formula  theory  remark  Schottky barrier height for electrons [eV]  Schottky barrier height for holes [eV]
β-Ga₂O₃(100) with a Sr overlayer  r2SCAN with HSE06 band edges  this method failed its lab check  0.09  4.10
3C-SiC(110) with a ScAl₃ overlayer  r2SCAN with HSE06 band edges  this method failed its lab check  0.55  1.67
F-terminated diamond(001) with a ZrCr₂ overlayer  r2SCAN with HSE06 band edges  this method failed its lab check  0.32  4.97